First-principles data

## calcium copper oxide Ca3Cu8O11 (No. 40)
r2SCAN+U+rVV10 results
volume of the unit cell (Z = 4): 1006 Å³

## NaAg3Bi2Ni4V6O24 (No. 24)
r2SCAN+U results
unit-cell volume: 1934 Å³
number of formula units Z: 4

## YUS4 (C2/m)
r2SCAN+rVV10 results
conventional cell volume (12 atoms): 316.3 Å³

## calcium palladium gold phosphide Ca2PdAuP2 (No. 187)
r2SCAN results
cell volume V (6 atoms): 122.2 Å³

## barium titanium arsenide BaTiAs2 (No. 66)
r2SCAN results
volume of the unit cell: 470.6 Å³
number of atoms in the cell: 16

## NaBiO2 (P63/mmc)
PBE results
conventional cell volume (Z = 2): 155.8 Å³
volume per atom: 19.48 Å³

## Sc4CSe3 (Cmmm)
r2SCAN results
unit-cell volume (Z = 2): 295.3 Å³
volume per atom: 18.46 Å³

## CaYPdAg (F-43m)
rev-vdW-DF2 results
cell volume: 360.1 Å³
number of atoms in the cell: 16
volume per atom: 22.51 Å³

## Mg4S2SeTe (No. 115)
AM05 results
unit cell volume: 213.5 Å³
number of formula units Z: 1
volume per atom: 26.68 Å³

## C8H10N4OS2 (No. 4)
r2SCAN+rVV10 results
cell volume (50 atoms): 507.5 Å³
volume per atom: 10.15 Å³

## Sr2TiNbO6 (P4/mmm)
rSCAN results
volume of the unit cell (Z = 1): 127.3 Å³

## potassium lead tantalum oxide KPbTa2O6 (No. 225)
r2SCAN results
conventional cell volume: 521.8 Å³
number of atoms in the cell: 40

## Ta3W3Ti2 (Immm)
PET-OMAD-S (machine-learned potential) results
unit-cell volume (Z = 2): 263.7 Å³
volume per atom: 16.48 Å³

## Zr-Ta-Co compound ZrTaCo2 (No. 38)
r2SCAN results
unit cell volume (8 atoms): 120.8 Å³

## cesium rubidium selenide CsRbSe (No. 216)
r2SCAN results
unit cell volume (Z = 4): 565.6 Å³

## Cd2SeS (No. 26)
PBEsol results
conventional cell volume: 211.8 Å³
number of formula units Z: 2